[MACE-MPA-0 (machine-learned potential)] Pd4LaCa3 (P4/mmm, #123): shear modulus (Hill average) = 21.30 GPa, Young's modulus (Hill average) = 56.67 GPa, elastic constant C11 = 84.02 GPa, elastic constant C12 = 41.75 GPa, elastic constant C13 = 40.55 GPa, elastic constant C33 = 86.96 GPa
[SevenNet-0 (machine-learned potential)] AlCuAgPt (P4_2/mmc, #131): shear modulus (Hill average) = 31.84 GPa, Young's modulus (Hill average) = 89.19 GPa, elastic constant C11 = 206.1 GPa, elastic constant C12 = 114.2 GPa, elastic constant C13 = 137.2 GPa, elastic constant C33 = 162.3 GPa
[PET-MAD-S 1.6+D3(BJ) (machine-learned potential)] CdSiBr6 (R-3, #148): shear modulus (Hill average) = 15.90 GPa, Young's modulus (Hill average) = 41.05 GPa, elastic constant C11 = 51.47 GPa, elastic constant C12 = 18.54 GPa, elastic constant C13 = 22.05 GPa, elastic constant C33 = 70.24 GPa
[MACE-MPA-0 (machine-learned potential)] LaAuAl (C2/m): shear modulus (Hill average) = 16.37 GPa, Young's modulus (Hill average) = 43.54 GPa, Poisson's ratio (Hill average) = 0.330, longitudinal speed of sound in a polycrystal = 2.846 km/s, transverse speed of sound in a polycrystal = 1.433 km/s, elastic Debye temperature = 163.2 K
[SevenNet-0 (machine-learned potential)] Rb3K3H4F2 (C2, #5): shear modulus (Hill average) = 8.00 GPa, Young's modulus (Hill average) = 20.68 GPa, Poisson's ratio (Hill average) = 0.292, longitudinal speed of sound in a polycrystal = 3.351 km/s, transverse speed of sound in a polycrystal = 1.815 km/s, elastic Debye temperature = 210.0 K
[PET-OMAD-S (machine-learned potential)] SrCaPt2Al6 (Amm2): shear modulus (Hill average) = 31.78 GPa, Young's modulus (Hill average) = 83.61 GPa, highest zone-centre vibration of the computed cell = 341.9 cm⁻¹, energy of mixing from SrPtAl3 and CaPtAl3 in the I4mm structure = 3.217 meV/atom, Poisson's ratio (Hill average) = 0.315, longitudinal speed of sound in a polycrystal = 4.561 km/s
[MACE-MPA-0 (machine-learned potential)] Al3Cd3Sb3SO2 (Cm, #8): shear modulus (Hill average) = 12.53 GPa, Young's modulus (Hill average) = 34.52 GPa, highest zone-centre vibration of the computed cell = 651.4 cm⁻¹, energy of mixing from CdAlSbS and CdAlSbO in the R3m structure = 6.328 meV/atom, Poisson's ratio (Hill average) = 0.378, longitudinal speed of sound in a polycrystal = 3.637 km/s
[SevenNet-l3i5 (machine-learned potential)] LuLaS2 (R-3m, #166): shear modulus (Hill average) = 38.82 GPa, Young's modulus (Hill average) = 103.2 GPa, elastic constant C11 = 143.6 GPa, elastic constant C12 = 62.90 GPa, elastic constant C13 = 89.75 GPa, elastic constant C33 = 136.4 GPa
[GGA-PBEsol] ScGaF6 (R-3): shear modulus (Hill average) = 29.55 GPa, Young's modulus (Hill average) = 54.94 GPa, elastic constant C11 = 52.83 GPa, elastic constant C12 = -28.27 GPa, elastic constant C13 = 12.25 GPa
[PET-OMat-S (machine-learned potential)] CuLaP2 (I-4m2, #119): shear modulus (Hill average) = 58.94 GPa, Young's modulus (Hill average) = 143.9 GPa, elastic constant C11 = 157.8 GPa, elastic constant C12 = 66.65 GPa, elastic constant C13 = 48.55 GPa, elastic constant C33 = 135.8 GPa
[MACE-MPA-0 (machine-learned potential)] CoCsS2 (R3m, #160): shear modulus (Hill average) = 34.57 GPa, Young's modulus (Hill average) = 87.17 GPa, elastic constant C11 = 116.5 GPa, elastic constant C12 = 43.74 GPa, elastic constant C13 = 28.81 GPa, elastic constant C33 = 112.2 GPa
[r²SCAN] Ni2PbGa2 (P63/mmc) (remark: doubtful): shear modulus (Hill average) = 40.65 GPa, Young's modulus (Hill average) = 108.3 GPa, Poisson's ratio (Hill average) = 0.332, longitudinal speed of sound in a polycrystal = 4.164 km/s, transverse speed of sound in a polycrystal = 2.088 km/s, elastic Debye temperature = 273.7 K
[PET-OMat-S (machine-learned potential)] ScNbCN (P-3m1), 4 + 4 superlattice: shear modulus (Hill average) = 145.4 GPa, Young's modulus (Hill average) = 359.7 GPa, Poisson's ratio (Hill average) = 0.237, longitudinal speed of sound in a polycrystal = 8.432 km/s, transverse speed of sound in a polycrystal = 4.951 km/s, elastic Debye temperature = 724.6 K
[EAM (force field)] AgZr2 (Cmmm, #65): shear modulus (Hill average) = 29.25 GPa, Young's modulus (Hill average) = 80.39 GPa, Poisson's ratio (Hill average) = 0.374, longitudinal speed of sound in a polycrystal = 4.401 km/s, transverse speed of sound in a polycrystal = 1.974 km/s, elastic Debye temperature = 238.8 K
[PET-OMAD-S (machine-learned potential)] Al2GaInBAs5 (Cm, #8): shear modulus (Hill average) = 39.33 GPa, Young's modulus (Hill average) = 99.43 GPa, Poisson's ratio (Hill average) = 0.264, Vickers hardness (empirical estimate) = 5.939 GPa, longitudinal speed of sound in a polycrystal = 5.062 km/s, transverse speed of sound in a polycrystal = 2.867 km/s
[PET-OMat-S (machine-learned potential)] Rh2NbZr2 (Immm, #71), in the unit cell of Zr2NbCo2: shear modulus (Hill average) = 41.79 GPa, Young's modulus (Hill average) = 118.8 GPa, Poisson's ratio (Hill average) = 0.421, longitudinal speed of sound in a polycrystal = 5.735 km/s, transverse speed of sound in a polycrystal = 2.117 km/s, elastic Debye temperature = 277.5 K